First-principles data

Task: estimate the PET-OMAD-S (machine-learned potential) result for ordered W0.5Mo0.5Si2 (P4/mmm).
Answer: V/N 13.3 Å³/atom

Q: What does HSE06@PBE give for zinc-blende GaAs?
A: The calculated bandgap is 1.25 eV.
Experiment gives it a band gap of 1.43 eV (sphalerite, at Γ).

Q: What does PET-OMat-S (machine-learned potential) give for Al-site Ag (Ag(Al)) in Al1 Zn1 (P-6m2) (1 out of 18)?
A: The ΔE_sub is -0.07 eV.

Q: What does r2SCAN+rVV10 give for SrBi2S4 (Pnma)?
A: The E_f is -1.05 eV atom⁻¹.

Q: What does r2SCAN meta-GGA give for LaZn4Ga (Cmmm)?
A: The mass density is 7.19 g cm⁻³, the formation energy with respect to competing phases is 62 meV/atom, the cohesive energy is 2.49 eV atom⁻¹ and the density of states at the Fermi level is 0.28 per eV per atom.

Q: What does DFT-LDA give for fcc LaH3?
A: The electronic density of states near the Fermi level (within about 0.2 eV) is 0.037 states/eV per atom.

Task: estimate the HSE06 hybrid DFT result for Cl1 F6 Li3 (C2/m) (remark: without LO-TO splitting).
Answer: highest Γ-point phonon frequency 653 cm^-1

Q: What does r2SCAN meta-GGA give for Ag3 F10 Zr1 (P-3m1)?
A: The mass density is 4.85 g cm⁻³, the formation energy with respect to competing phases is 160 meV/atom and the cohesive energy is 3.79 eV atom⁻¹.

Task: estimate the r2SCAN meta-GGA result for B4 Gd1 Mn1 (Cmmm).
Answer: B_0 191 GPa

Q: What does HSE06 hybrid DFT give for As1 H1 Mg1 Sr1 (P3m1)?
A: The calculated minimum direct energy gap is 2.99 eV, the mass density is 3.84 g cm⁻³ and the formation energy with respect to competing phases is 27 meV/atom.

Q: What does DFT (PBEsol) give for wurtzite InN (P63mc) (ε_biax = +1.5% in the (0001) plane)?
A: The θ_D^el is 375.8 K.
Measurements on unstrained InN (wurtzite, P63mc) find a Debye temperature of 660 K (calorimetric, calorimetry).

Q: What does r2SCAN meta-GGA give for Li2 Mg3 Mn2 N4 (Pmm2)?
A: The max. atomic moment is 3.35 Bohr magnetons and the saturation magnetization is 0.00 T.

Task: estimate the r2SCAN meta-GGA result for BiPO4 (P21/m).
Answer: high-frequency dielectric constant 3.84

Task: estimate the r2SCAN meta-GGA result for Li2YReO6 (R3).
Answer: calculated minimum direct energy gap 2.73 eV

Task: estimate the r2SCAN meta-GGA result for LaGdC4 (Cmmm).
Answer: magnetic moment 0.00 μB/atom

Task: estimate the r2SCAN+rVV10 result for In1 S2 Tl1 (P63/mmc).
Answer: DOS effective mass of electrons m_de 1.42 m0, effective electron mass m_n* in the direction of lowest mass 0.35 m0, maximum directional electron effective mass 2.87 m0, energy separation to the next conduction band at the CBM 0.00 eV, hole density-of-states effective mass 1.11 m0 and hole effective mass in the lightest direction 0.15 m0

Q: What does DFT (PBEsol) give for O9 Pr4 Ra3 (R3)?
A: The f-electron excitation energy to the unoccupied bands in the Hubbard-I approximation is 4.5 eV.

Q: What does r2SCAN meta-GGA give for c-BAs (+3% equibiaxial strain in (001), other strain components zero)?
A: The hole effective mass m_h* harmonically averaged over directions is 0.206 m0, the strain-induced change in total energy is 24.94 meV/atom and the average in-plane stress (σ_xx + σ_yy)/2 (tensile > 0) is 9.470 GPa.

Q: What does r2SCAN meta-GGA give for the (010) ordered Si0.5Sn0.5 surface (Cm) (8.4 Å film with H-terminated surfaces)?
A: The surface ionization energy is 4.70 eV.

Q: What does optB88-vdW give for rorisite (CaFCl) (P4/nmm) (ε_biax = -1.5% in the (001) plane) (remark: doubtful)?
A: The hole effective mass m_h* harmonically averaged over directions is 1.553 m0.

Task: estimate the r2SCAN+U result for Rb3Co2O5 (Cm).
Answer: mass density 3.41 g cm⁻³

Q: What does DFT (PBE) give for hcp Mg (P63/mmc) (+1.5% biaxial strain in the (0001) plane)?
A: The electronic density of states near the Fermi level (within about 0.2 eV) is 0.438 states/eV per atom, the mean magnitude of the group velocity on the Fermi surface is 9.270 10⁵ m/s, the ħω_p (directional average) is 7.645 eV, the ħω_p,ab is 7.514 eV, the bare c-axis plasma frequency ω_p,c is 7.901 eV and the directionally averaged resistivity–mean free path product is 9.608 10⁻¹⁶ Ω m².

Task: estimate the r2SCAN meta-GGA result for Al2 Os1 Tc1 (P4/nmm).
Answer: mass density 10.31 g cm⁻³, formation energy with respect to competing phases 22 meV/atom, cohesive energy 5.90 eV atom⁻¹ and density of states at the Fermi level 0.40 per eV per atom

Task: estimate the GW (G₀W₀@PBE) result for 3C-SiC (F-43m) (+5.4% [001]/[110] shear strain).
Answer: calculated minimum vertical band gap 5.171 eV
In the lab, unstrained SiC (cubic, F-43m) shows a smallest direct gap of 6.0 eV (300 K).